TPSS predicts that lithium metazirconate in Cmmm has a unit cell volume of 129.8 Å³ and a number of atoms in the cell of 12. r²SCAN gives ZrTi<sub>3</sub> in Cmcm a unit cell volume of 301.9 Å³ and a number of formula units Z of 4. r²SCAN gives Rb<sub>2</sub>AgF in R-3m a unit cell volume (hexagonal axes) of 379.0 Å³ and a number of atoms in the cell of 12. r2SCANh predicts that gallium(III) arsenide has a cell volume of 180.8 Å³, a number of formula units Z of 4 and a volume per atom of 22.60 Å³. GGA-PBEsol gives Sc6FeAs2 in P-62m a conventional cell volume of 170.8 Å³ and a number of atoms in the cell of 9. GGA-PBEsol predicts that cubic Cs2InBiI6 in Fm-3m, #225 has a volume of the unit cell of 1896 Å³ and a number of atoms in the cell of 40. PBE+U gives WCrO<sub>4</sub> in Cmmm a unit-cell volume (Z = 2) of 135.2 Å³. r2SCAN+rVV10 gives Cs<sub>6</sub>ICl<sub>5</sub> in C2/m a cell volume (Z = 2) of 1051 Å³ and a volume per atom of 43.80 Å³.